Computed values

- CdMgP4Sn2 (space group No. 82), temperature: 600 K: r²SCAN+rVV10 cubic forces at classical thermal displacements percent of harmonic 25, four phonon percent of heat carrying phonons scattering 25, tunnelling percent of conductivity 2
- Ba2Bi4In2La (space group No. 12): r²SCAN+rVV10 states at Fermi level with spin-orbit coupling 0.41 per eV per atom
- double perovskite AlO6Sr2Ta (space group No. 225): r²SCAN0 formation energy -3.41 eV per atom
- Sb2O5 (space group C2/c), at 300 K: r²SCAN cubic forces at classical thermal displacements percent of harmonic 14, four phonon percent of heat carrying phonons scattering 3, tunnelling percent of conductivity 2
- NbSc5Zn4 (space group No. 123): r²SCAN plasma frequency 3.75 eV, rms Fermi velocity 3.55 ×10⁵ m/s, resistivity times mean free path 13.5 ×10⁻¹⁶ Ω m², lowest plasma frequency 2.92 eV, highest plasma frequency 4.10 eV, resistivity times mean free path along best axis 11.5 ×10⁻¹⁶ Ω m²
- Pd3SbSr3 (space group No. 63): r²SCAN unscreened plasma energy of free electrons 2.59 eV, least unscreened plasma energy over polarisations 1.75 eV, lowest plasmon 10.18 eV, sunlight absorbed by an opaque piece 49 %, daylight through a 10 nm film 37 %, width of hyperbolic range 0.00 eV
- Ca3InNSb2 (space group No. 71): r²SCAN+rVV10 shear modulus 30.5 GPa, Young's modulus 77.7 GPa, Poisson ratio 0.27, density 4.77 g/cm³, hydrostatic bulk modulus 57.0 GPa, universal anisotropy index 1.2
- Al2Cu2Sr3 (space group No. 57): r²SCAN electrons per atom (filled shells, Cu 3d) 9.8, band centre from the Fermi level (filled shells, Cu 3d) -3.09 eV, electrons per atom (filled shells, Al 3p) 3.2, band centre from the Fermi level (filled shells, Al 3p) -1.52 eV
- Mg5Zn (space group Amm2): r²SCAN width of hyperbolic range 0.00 eV, mean interband ε2 from 800 to 2500 nm 85
- MoNbS3Se, As_Se defect in a sheet, 1 in every 6 substituted: HSE06 (remark: doubtful) work function 5.97 eV
- CaF2 (space group Fm-3m): SCAN isotropic shear modulus 44.8 GPa, isotropic Young's modulus 116 GPa, isotropic Poisson's ratio 0.292, elastic constant C11 176 GPa, elastic constant C12 51.4 GPa, elastic constant C13 51.4 GPa [expt.: shear modulus 44.4 GPa (fluorite), Young's modulus 99 GPa (Kodak Irtran 3), Poisson's ratio 0.29 (fluorite), C11 164.94 GPa (fluorite, single crystal, 295.5 K, adiabatic), C12 44.8 GPa (fluorite, single crystal, 298 K)]
- Co4As2P2SeS3 (space group P1): PET-OMat-S (machine-learned potential) formation energy -0.47 eV per atom
- AlIrMnRu (space group No. 216), 193Ir Mössbauer spectrum: r²SCAN isomer shift against Ir metal (Ir) 0.12 mm/s
- NbSb2(10-1) deposited on Ti2AlC(0001): r²SCAN+rVV10 work of separation 2.82 J/m², shortest distance across 2.56 Å, contact potential 0.05 eV
- GeSSi (space group No. 2): r²SCAN+rVV10 volume 22.3 Å³ per atom
- Al3As2P (space group No. 44), +1.5% (001) biaxial strain: PET-OMat-S (machine-learned potential) energy relative to the unstrained cell 3.480 meV/atom, mean in-plane stress, positive in tension 1.626 GPa
- AgCuS (space group No. 63), -3% biaxial strain in (001), no Poisson relaxation: r²SCAN (remark: without LO-TO splitting) highest zone-center phonon frequency 330 cm⁻¹
- IrRu3Sc2 (space group No. 194): r²SCAN states at Fermi level with spin-orbit coupling 0.82 per eV per atom, cohesive energy with spin-orbit coupling 6.00 eV/atom
- O10Ru3Sr4 (space group No. 139): r²SCAN shear modulus 87.7 GPa, Young's modulus 224 GPa, Poisson ratio 0.27, density 6.19 g/cm³, universal anisotropy index 0.42
- Pd2PtSc (space group No. 123), P = 10 GPa: PBEsol (remark: without LO-TO splitting) highest zone-center phonon frequency 248 cm⁻¹
- C5H8NO3PTe (space group P21/c): HSE06+D3 volume 11.7 Å³ per atom
- Ir3Co2 (space group Cmmm): PET-OMat-S (machine-learned potential) lowest optical phonon at the zone centre (negative if imaginary) 99.14 cm⁻¹
- C7H6O2S5 (space group P21): r²SCAN+rVV10 formation energy -0.07 eV per atom
- Li(NH3)B3H8 (space group Cc), holes: HSE06+SOC (remark: The holes are so heavy that they may hop rather than move in bands, which the calculation assumes) highest power factor over relaxation time (300 K) 9.2 ×10¹⁰ W/(m K² s), highest power factor over relaxation time (600 K) 8.9 ×10¹⁰ W/(m K² s), highest power factor over relaxation time (900 K) 9.6 ×10¹⁰ W/(m K² s)